DFT results

According to r2SCAN, Nb₃W₂Mo₂ (R-3m) has a mean Bader basin volume (Nb) of 14.8 Å³, a mean Bader basin volume (W) of 18.9 Å³ and a mean Bader basin volume (Mo) of 16.9 Å³.

At the r2SCAN level, Ba₄CuZn₃ (Pmm2) shows a mean Bader basin volume (Ba) of 35.2 Å³, a mean Bader basin volume (Cu) of 31.7 Å³ and a mean Bader basin volume (Zn) of 33.5 Å³.

At the r2SCAN level, EuCo₂Al₉ (P6/mmm) shows a mean Bader basin volume (Eu) of 22.5 Å³, a mean Bader basin volume (Co) of 34.4 Å³ and a mean Bader basin volume (Al) of 12.7 Å³.

According to r2SCAN, Ca3Cu2Sn3 (Cmcm) has a mean Bader basin volume (Ca) of 15.1 Å³, a mean Bader basin volume (Cu) of 21.2 Å³ and a mean Bader basin volume (Sn) of 34.9 Å³.

At the r2SCAN+rVV10 level, C₉H₁₆BF₄FeN₅O₃ (Cc) shows a mean Bader basin volume (F) of 15.8 Å³.

According to r2SCAN, Sc₄CoGa (C2/c) has a mean Bader basin volume (Sc) of 14.9 Å³, a mean Bader basin volume (Co) of 26.0 Å³ and a mean Bader basin volume (Ga) of 37.2 Å³.

At the r2SCAN level, Pd3Cu3In2 (Pmmm) shows a mean Bader basin volume (Pd) of 17.0 Å³, a mean Bader basin volume (Cu) of 12.7 Å³ and a mean Bader basin volume (In) of 15.2 Å³.

According to r2SCAN, SrCa₂Rh (Pnma) has a mean Bader basin volume (Sr) of 25.8 Å³, a mean Bader basin volume (Ca) of 21.4 Å³ and a mean Bader basin volume (Rh) of 57.7 Å³.

At the r2SCAN+rVV10 level, RbLaTiSe4 (P21/m) shows a mean Bader basin volume (Rb) of 29.0 Å³, a mean Bader basin volume (La) of 22.4 Å³, a mean Bader basin volume (Ti) of 10.7 Å³ and a mean Bader basin volume (Se) of 38.5 Å³.

At the r2SCAN+rVV10 level, Ca5As2 (P-1) shows a mean Bader basin volume (Ca) of 20.3 Å³ and a mean Bader basin volume (As) of 46.2 Å³.

At the r2SCAN level, CrNi₆Ag (P4/mmm) shows a mean Bader basin volume (Cr) of 9.7 Å³, a mean Bader basin volume (Ni) of 11.4 Å³ and a mean Bader basin volume (Ag) of 14.4 Å³.

According to r2SCAN, FrNaF₂ (P4/nmm) has a mean Bader basin volume (Fr) of 38.9 Å³, a mean Bader basin volume (Na) of 8.1 Å³ and a mean Bader basin volume (F) of 17.4 Å³.

At the r2SCAN level, TaRhSi (Pnma) shows a mean Bader basin volume (Ta) of 13.8 Å³, a mean Bader basin volume (Rh) of 16.9 Å³ and a mean Bader basin volume (Si) of 12.7 Å³.

According to r2SCAN, LuY₇O₁₂ (I2₁2₁2₁) has a mean Bader basin volume (Lu) of 12.5 Å³, a mean Bader basin volume (Y) of 12.9 Å³ and a mean Bader basin volume (O) of 16.1 Å³.

According to r2SCAN, Ba₂Ag₅Al₅ (Pmmm) has a mean Bader basin volume (Ba) of 25.6 Å³, a mean Bader basin volume (Ag) of 23.7 Å³ and a mean Bader basin volume (Al) of 18.2 Å³.

According to r2SCAN, Eu₂RhH₇ (C2/c) has a mean Bader basin volume (Eu) of 19.7 Å³, a mean Bader basin volume (Rh) of 16.6 Å³ and a mean Bader basin volume (H) of 8.0 Å³.